Simulation summary

## Ti3AuN (space group Cmcm, No. 63), C replacing N, 1 out of 6
hybrid DFT (HSE06) results
remark: doubtful: it includes the strain energy of another functional's geometry
substitution energy: 1.7 eV

## Ag2HgSnS2Se2 (space group C2, No. 5), Te replacing Se, 1 out of 8
DFT-PBEsol results
substitution energy: 0.3 eV

## TiAu4 (space group C2/m), Ge substituting for Au, 1 in 24
hybrid DFT (HSE06) results
substitution energy: 1.3 eV

## L12 TiPd3, W replacing Ti, 1 out of 8
hybrid DFT (HSE06) results
substitution energy: 4.0 eV

## B6As5Sb (space group Pm), Al substituting for B (site 6 of 6), 1 in 24
PET-MAD-S 1.6 (machine-learned potential) results
substitution energy: 0.5 eV

## ZrTi3Mn2 (space group P4/mmm), V substituting for Mn, 1 in 8
MACE-MPA-0 (machine-learned potential) results
substitution energy: 1.0 eV

## TiIr2Ga (space group P4/mmm), Sn substituting for Ga, 1 in 8
r2SCAN+SOC results
substitution energy: 1.2 eV

## Cr4VTe8 (space group P-3m1, No. 164), As replacing Te (4-fold site), 1 out of 16
hybrid DFT (HSE06) results
remark: doubtful: it includes the strain energy of another functional's geometry
substitution energy: 1.3 eV

## Hf3Ta2S5Se5 (space group P3m1, No. 156), I replacing S (site 1 of 5), 1 out of 15
r2SCAN+D3(BJ) results
substitution energy: 0.5 eV

## Mg2PdBi (space group P4/mmm, No. 123), Ag replacing Mg, 1 out of 16
DFT (r2SCAN) results
substitution energy: 0.7 eV

## CdI2-type SiS2, Nb replacing Si, 1 out of 9
rVV10 results
substitution energy: -0.5 eV

## TaS2 (space group R-3m, No. 166), Pb replacing Ta, 1 out of 8
MACE-MPA-0 (machine-learned potential) results
remark: doubtful: it includes the strain energy of another functional's geometry
substitution energy: 4.2 eV

## Cu2HgSnSe2Te2 (space group C2), S substituting for Se, 1 in 8
DFT-PBEsol results
substitution energy: -0.1 eV

## CsLi2H6N3 (space group Cmcm, No. 63), P replacing N (5-fold site), 1 out of 12
hybrid DFT (HSE06) results
remark: doubtful: it includes the strain energy of another functional's geometry
substitution energy: 0.7 eV

## Y3AlO (space group Pm-3m, No. 221), La replacing Y, 1 out of 24
hybrid DFT (HSE06) results
substitution energy: 0.1 eV

## VCo3 (space group Pm-3m, No. 221), Nb replacing vanadium, 1 out of 8
optB88-vdW results
remark: doubtful: it includes the strain energy of another functional's geometry
substitution energy: 0.1 eV

## LuCu2O4 (space group I4_1/a, No. 88), Zn replacing Cu, 1 out of 8
BEEF-vdW results
remark: doubtful: it includes the strain energy of another functional's geometry
substitution energy: -1.2 eV

## 3R-GaSe, Ir replacing Se (site 1 of 2), 1 out of 14
rVV10 results
substitution energy: 2.9 eV

## HfTaNbC3 (space group P3m1, No. 156), B replacing C (site 5 of 6), 1 out of 24
OFR2 results
remark: doubtful: it includes the strain energy of another functional's geometry
substitution energy: 0.5 eV

## NbO (space group Pm-3m, No. 221), Ba replacing Nb, 1 out of 12
DFT-PBEsol results
substitution energy: 3.6 eV

## LiLa2FeO6 (space group R-3, No. 148), Ge replacing Fe, 1 out of 4
DFT-PBEsol results
remark: not the ground state
substitution energy: 0.1 eV

## Ba6IrO2 (space group C2/m), Sr substituting for Ba (next to 3 O), 1 in 18
r2SCAN+SOC results
remark: doubtful: it includes the strain energy of another functional's geometry
substitution energy: 0.0 eV

## Pt3AgCu8 (space group Pmmm, No. 47), Au replacing Cu (site 4 of 5), 1 out of 32
optPBE-vdW results
remark: doubtful: it includes the strain energy of another functional's geometry
substitution energy: 0.3 eV

## TaNb2WS8 (space group Pmm2, No. 25), As replacing S (next to 1 Nb and 2 Ta), 1 out of 16
SevenNet-0 (machine-learned potential) results
remark: doubtful: it includes the strain energy of another functional's geometry
substitution energy: 1.3 eV

## TaIr4Al5 (space group P4/mmm, No. 123), Ga replacing Al (site 2 of 3), 1 out of 20
DFT-PBEsol results
substitution energy: 0.6 eV

## 6R-TaSe2, Cr replacing Ta (site 1 of 2), 1 out of 8
optB88-vdW results
remark: doubtful: it includes the strain energy of another functional's geometry
substitution energy: 0.8 eV

## eulytite (Bi4Si3O12), Hf replacing Bi, 1 out of 8
DFT (r2SCAN) results
remark: doubtful
substitution energy: -3.6 eV

## Zr2Sn3S10 (space group P-3m1, No. 164), In replacing Sn (site 2 of 2), 1 out of 9
rVV10 results
substitution energy: 0.7 eV

## CuHf2Bi3 (space group P-4m2), Sb substituting for Bi (8-fold site), 1 in 12
PET-MAD-S 1.6 (machine-learned potential) results
substitution energy: -0.6 eV

## Mg2SiO4 (space group P-3m1), Nb substituting for Si, 1 in 6
AM05 results
remark: doubtful: it includes the strain energy of another functional's geometry
substitution energy: 3.6 eV

## HfZr2MoC4 (space group P-1, No. 2), N replacing C (next to 2 Hf, 1 Mo and 3 Zr), 1 out of 16
r2SCAN+SOC results
remark: doubtful: it includes the strain energy of another functional's geometry
substitution energy: -1.9 eV

## stannite-type Cu2CdSnSe4, Ge replacing Se, 1 out of 16
DFT (r2SCAN) results
substitution energy: 2.2 eV